formula & space group & theory & remark & result \\
\hline
tetragonal Ni7NbAs2 & I4/mmm, No. 139 & r²SCAN & - & Nb 4d electron count per atom (filled states) 4.4; Nb 4d-band center vs. EF (occupied states) -3.70 eV; Ni 3d electron count per atom (filled states) 8.8; Ni 3d-band center vs. EF (occupied states) -2.53 eV; As 4s electron count per atom (filled states) 1.6; As 4s-band center vs. EF (occupied states) -12.81 eV \\
orthorhombic V2NbSi & Cmcm, No. 63 & r²SCAN & - & bare intraband plasma frequency ħω_p 3.38 eV; lowest principal unscreened plasma frequency 3.29 eV; energy of the lowest plasmon mode 20.36 eV; solar absorptance of an opaque sample 43 %; visible light transmittance of a 10 nm film 19 %; bandwidth of hyperbolic dispersion 0.00 eV \\
trigonal PbBa2Te3 & P-3m1, No. 164 & HSE & - & ΔEf -1.50 eV per atom \\
chalcopyrite SnBeAs2 & - & a model fitted to full electron-phonon transport (PBEsol, on bands fitted to HSE06's, with spin-orbit coupling) & - & maximum p-type power factor (direction-averaged, from a model fitted to full matrix elements) 21 μW/(cm K²) \\
orthorhombic NpSc2YO8 & Cmmm, No. 65 & r²SCAN & - & me* (DOS) 27 m_0; conduction band effective density of states Nc at room temperature 3.6e+21 cm⁻³; energy separation to the next conduction band 0.73 eV; mh 1.3 m_0; valence band DOS mass 5.4 m_0; VB effective density of states at room temperature 3.1e+20 cm⁻³ \\
orthorhombic ordered Ba0.5Sr1.5Ge & Pmc21, No. 26 & HSE06 with spin–orbit coupling & - & undoped electrical conductivity over relaxation time along the c axis at room temperature 2e-05 ×10¹⁸ per Ω m s; undoped electrical conductivity over relaxation time along the c axis at 600 K 0.011 ×10¹⁸ per Ω m s; undoped electrical conductivity over relaxation time along the c axis at 900 K 0.13 ×10¹⁸ per Ω m s \\
hexagonal MnTiP & P-62m, No. 189 & r²SCAN & - & reflectivity for light of wavelength 450 nm 50 %; reflectivity for light of wavelength 550 nm 53 %; reflectivity for light of wavelength 633 nm 55 %; reflectivity for light of wavelength 650 nm 56 % \\
3R-molybdenum sulfide selenide & R3m, No. 160 & r2SCAN and r2SCAN+rVV10 & signs depend on the cell's orientation & r33 Pockels coefficient 7.01 pm/V; r51 Pockels coefficient 0.34 pm/V; r13 Pockels coefficient 0.18 pm/V; r22 Pockels coefficient 0.11 pm/V \\